Within r2SCAN, orthorhombic Cu3Pd2Sr3 [Cmcm, orthorhombic] is found to have an E_form of -0.3 eV per atom.
tetragonal CdBaSbF [P4/nmm, tetragonal] was studied in r²SCAN+rVV10, where its energy above the convex hull equals 0.0 meV atom⁻¹, its cohesive energy equals 3.86 eV per atom, its density ρ equals 6.36 g/cm³ and its formation energy with SOC equals -2.047 eV per atom.
Within r2SCAN, NiCoPdS4 [Imma] is found to have an intensity reflection coefficient at 450 nm of 46 %, an intensity reflection coefficient at 550 nm of 50 %, an intensity reflection coefficient at 633 nm of 49 % and an intensity reflection coefficient at 650 nm of 49 %.
orthorhombic As2OS2 [Cmc2_1, orthorhombic] was studied in r²SCAN+D3(BJ), where its minimum optical phonon frequency ω_min at the Γ point (imaginary modes negative) equals 56.48 cm-1.
Ga on the Al site (site 1 of 4) in rhombohedral Al7Ag [R-3m, rhombohedral] (1 of 28 replaced) was studied in r2SCAN, where its a equals 2.857 angstrom, its lattice constant c equals 54.73 angstrom, its average bond length at the dopant site (12 nearest neighbors) equals 2.843 angstrom and its ΔV_atom/V_atom equals 0.118 %.
Within r²SCAN+rVV10, tetragonal La5PS4 [I4/mmm, tetragonal] is found to have a spectral width of the hyperbolic regime of 0.00 eV and an interband ε2 averaged over 800–2500 nm of 3.4.
Within r²SCAN+rVV10, orthorhombic Au2Sr2Sb [Immm, orthorhombic] is found to have a resistivity × MFP, worst axis of 29.3 ×10⁻¹⁶ Ω m².
Within r²SCAN+U, Ba4Mn3ScO12 [R-3m] is found to have a mean on-site interatomic force constant (IFC) for Ba of 87 N/m, a mean on-site interatomic force constant (IFC) for Mn of 393 N/m, a mean on-site interatomic force constant (IFC) for Sc of 164 N/m and a mean on-site interatomic force constant (IFC) for O of 166 N/m.
the orthorhombic CuHoS2(001) surface [Pnma, orthorhombic] (Cu termination above half a layer of S and 2 Ho, from the bulk band edges) was studied in HSE06 (remark: 4f levels left out), where its surface ionization potential equals 6.1 eV.
tetragonal Cd2NiRh [P4/mmm, tetragonal] was studied in r2SCAN (remark: without LO-TO splitting), where its highest-frequency Γ mode without LO–TO splitting equals 223 cm-1.
Within r2SCAN, monoclinic SnMgF4 [C2/c, monoclinic] is found to have an electron band mass of 0.61 m0.
Pnma NiSi(001) on R-3m BaNiF6(11-20) was studied in r²SCAN+rVV10 (remark: this method failed a lab check: work of separation), where its work of separation per unit area equals 2.30 J/m².
monoclinic ZnNaRbS2 [C2/c, monoclinic] was studied in HSE06, where its calculated band-gap energy equals 3.4 eV.
HgCdSe2 [Cm] was studied in HSE06+SOC, where its intrinsic thermopower at 300 K with a scattering rate proportional to the density of states equals -877 μV K⁻¹, its intrinsic thermopower at 600 K with a scattering rate proportional to the density of states equals -420 μV K⁻¹ and its intrinsic thermopower at 900 K with a scattering rate proportional to the density of states equals -269 μV K⁻¹.
Within r²SCAN+rVV10 shifted to the HSE06 gap, orthorhombic GeTe [Pmmn, orthorhombic] is found to have a calculated absorption onset relative to the band gap of 0.07 eV, a direct-transition absorption onset at α = 10 × 10⁴ cm⁻¹ of 0.91 eV, an absorption coefficient at 589 nm from direct transitions of 170 per μm and an ideal solar cell efficiency η (thickness L = 0.5 μm, direct absorption) of 14.7 %.
Within r2SCAN, monoclinic RuBiO4 [P2_1/c, monoclinic] is found to have a per-atom electron population of the occupied O(2p) states of 4.9 and a normalized first moment of the occupied O 2p projected density of states about the VBM of -3.66 eV.
monoclinic VSi2O6 [C2/c, monoclinic] was studied in r²SCAN+U, where its energy above the convex hull equals 62 meV atom⁻¹ and its density ρ equals 3.30 g/cm³.
Within r²SCAN+SOC, MgCdS2 [Pna21] is found to have a VB split-off energy of 0.064 eV, a SOC-induced valence-band spin splitting of 0.00 meV, a k-linear spin-splitting coefficient of the valence band of 0.07 eV Å and a spin splitting of the conduction band of 0.00 meV.
Experimentally, Zr2BaF10 (β) has a density of 4.35 g/cm³. Within r2SCAN, monoclinic Zr2BaF10 [C2/c, monoclinic] is found to have a density ρ of 4.24 g/cm³, a signed distance to the hull of all other phases (positive above) of 14 meV atom⁻¹ and a cohesive energy of 5.82 eV per atom.
Within HISS, Rh2AlSi2 [P-3m1] (on the lattice of Ni2AlSi2) is found to have a calculated band-gap energy of 0.0 eV.
Within r2SCAN, the 121Sb Mössbauer spectrum of Mn2FeSbO6 [P21/c] is found to have an isomeric shift of Sb referred to InSb of 7.81 mm/s, a Sb quadrupole coupling constant of -0.96 mm/s and an electric field gradient Vzz at Sb of 2.20 ×10²¹ V/m².
Sr2LaBiO6 [R-3] was studied in r2SCAN (remark: without LO-TO splitting), where its highest-frequency Γ mode without LO–TO splitting equals 638 cm-1.
Al on the Zn site in triclinic In2ZnSe2S2 [P1, triclinic] (growth conditions giving the lowest defect formation energy) was studied in r²SCAN+rVV10 with HSE06 band edges, where its formation energy with the Fermi level at midgap equals -0.03 eV.
Within r²SCAN+U+rVV10, monoclinic FeS2O8 [C2/m, monoclinic] is found to have a magnetic moment of 0.5 μ_B/atom.
the cubic LaPd3(111)/orthorhombic SnS(100) interface was studied in r²SCAN+rVV10, where its shortest interatomic distance across the interface equals 2.56 angstrom and its interfacial dipole energy equals -0.346 eV.
The (100) surface of Te2O5 [P21] was studied in r²SCAN+rVV10, where its surface energy σ equals 0.9 J/m².
the orthorhombic AuLi3S2(010) surface [Ibam, orthorhombic] (Li termination above S) was studied in r2SCAN, where its calculated Eg(surface) equals 2.39 eV.
Within r2SCAN, cubic VTi3N [Pm-3m, cubic] is found to have a volume per atom of 14 A^3/atom.
rhombohedral AlGaAsP [R3m, rhombohedral] was studied in r2SCAN, where its energy above the convex hull equals 32 meV atom⁻¹, its cohesive energy equals 3.74 eV per atom and its density ρ equals 3.90 g/cm³.
Within r2SCAN, rhombohedral Ga2SrAs2O7 [R32, rhombohedral] is found to have an average volume of strontium atoms by Bader partitioning of 18.4 Å3, an average volume of gallium atoms by Bader partitioning of 8.9 Å3, an average volume of arsenic atoms by Bader partitioning of 19.9 Å3 and an average volume of oxygen atoms by Bader partitioning of 16.9 Å3.
Within HSE06+SOC, the interface of Al0.625Ga0.375N with Al0.25Ga0.75N, strained to In0.125Al0.875N (0001) is found to have a conduction band offset ΔEc (positive if lower in Al0.625Ga0.375N) of -0.466 eV, a calculated band gap of Al0.625Ga0.375N of 4.459 eV and a calculated band gap of Al0.25Ga0.75N of 3.776 eV.
Within r2SCAN, the Ti 2p photoelectron line of tetragonal In5Ti2 [P4/mbm, tetragonal] (reference: titanium, in space group 194) is found to have a Fermi-level-referenced binding energy (BE) of 453.69 eV, a XPS binding energy shift of -0.11 eV, an initial-state contribution to the core-level shift of 0.38 eV and a final-state screening contribution to the chemical shift of -0.49 eV.